When monoclinic Ni-Cu compound NiCu in C2/m, no. 12 is calculated with LDA, the total magnetic moment is 0.15 μB/formula unit.
We ran r2SCAN+U on CsLiNpBr5 in C2/c and found that its total magnetic moment is 0.00 μB/formula unit.
We ran PBEsol on trigonal MgBe2N2 (magnesium beryllium nitride) in P-3m1, no. 164 and found that its total magnetic moment per formula unit is 0.00 μB.
When monoclinic GaB6 (gallium boride) in C2/m, no. 12 is calculated with r2SCAN, the total magnetic moment is 0.00 μB per formula unit.
We ran r2SCAN on orthorhombic Pd5Cu2Si (palladium copper silicide) in Pbam, no. 55 and found that its M_tot is 0.00 μB per formula unit.
We ran r2SCAN+rVV10 on Ce3O3Br2 in P4/nmm and found that its net magnetic moment is 4.0 μB per formula unit.
We ran PBE+U on monoclinic WCoO3F in P21/c, no. 14 and found that its net magnetic moment is 0.00 μB per formula unit.
We ran r2SCAN+rVV10 on Y4PoTe5 in Pmc21 and found that its magnetic moment per formula unit is 0.00 μB.
When hexagonal CrTa3Se6 (chromium tantalum selenide) in P6322, no. 182 is calculated with PBE, the net magnetic moment is 3.05 μB/formula unit.
We ran r2SCAN on monoclinic Mn3VP4O16 in Pm, no. 6 and found that its total magnetic moment per formula unit is 13.99 μB.
When cubic Ba-Pt compound BaPt in Fm-3m, no. 225 is calculated with r2SCANh, the M_tot is 0.00 μB per formula unit.
When hexagonal MnSi2 (manganese silicide) in P6422, no. 181 is calculated with revTPSS (remark: another spin order may be lower), the magnetic moment is 1.00 μB per formula unit.
We ran r2SCAN on L10 CrPd in P4/mmm and found that its total magnetic moment is 0.00 μB/formula unit.
When rhombohedral YAmN2 (yttrium americium nitride) in R-3m, no. 166 is calculated with r2SCAN, the total magnetic moment per formula unit is 6.0 μB.
When rhombohedral Mn2Ni3AlS8 (manganese nickel aluminum sulfide) in R-3m, no. 166 is calculated with rMS-RPBEl (remark: another spin order may be lower), the magnetic moment is 6.55 μB per formula unit.
We ran r2SCAN on tetragonal BiPO4 in I41/a, no. 88 and found that its magnetic moment is 0.00 μB/formula unit.
We ran r2SCAN+U on orthorhombic Y3NiO6 (yttrium nickel oxide) in Pbam, no. 55 and found that its total magnetic moment is 0.00 μB per formula unit.
When monoclinic LiCe2OsO6 (lithium cerium osmium oxide) in P21/c, no. 14 is calculated with r2SCAN (remark: another spin order may be lower), the net magnetic moment is 1.00 μB per formula unit.
We ran r2SCAN on monoclinic Li5Ni3O8 (lithium nickel oxide) in C2/m, no. 12 and found that its total magnetic moment per formula unit is 0.00 μB.
We ran r2SCAN on rhombohedral BaNiAlSi2 (barium nickel aluminum silicide) in R-3m, no. 166 and found that its net magnetic moment is 0.00 μB per formula unit.
When orthorhombic InBr2 (indium bromide) in Pnna, no. 52 is calculated with r2SCAN+rVV10, the total magnetic moment per formula unit is 0.00 μB.
When tetragonal AcIr4B4 (actinium iridium boride) in P42/n, no. 86 is calculated with r2SCAN, the total magnetic moment is 0.00 μB per formula unit.
When tetragonal Sr2YCu3O6 (strontium yttrium copper oxide) in P4/mmm, no. 123 is calculated with r2SCAN, the net moment is 0.00 μB/formula unit.
We ran PBEsol on rhombohedral Sn4Pd4Co3ZrSc3 in R3m, no. 160 and found that its total spin moment is 0.00 μB per formula unit.
When hexagonal Pb2BO3F in P63/m, no. 176 is calculated with r2SCAN, the magnetic moment is 0.00 μB per formula unit.
We ran r2SCAN on orthorhombic KNaFeF4 (potassium sodium iron fluoride) in Fmm2, no. 42 and found that its net moment per formula unit is 0.00 μB.
When Rb2Mn3S4 in Ibam is calculated with r2SCAN+rVV10, the total spin moment per formula unit is 0.00 μB.
We ran HSE06 on rhombohedral TlYS2 (thallium yttrium sulfide) in R-3m, no. 166 and found that its net magnetic moment is 0.00 μB/formula unit.
We ran r2SCAN+U on monoclinic Li2NiPdO4 (lithium nickel palladium oxide) in P2/m, no. 10 and found that its magnetic moment per formula unit is 0.00 μB.
We ran r2SCAN+U on KCoVO4 in I-4 and found that its total magnetic moment per formula unit is 0.00 μB.
When hexagonal BaFe2O4 (barium iron oxide) in P6322, no. 182 is calculated with r2SCAN+U, the magnetic moment per formula unit is 0.00 μB.
When CeGa2 in P6/mmm is calculated with PBEsol, the total magnetic moment is 0.43 μB/formula unit.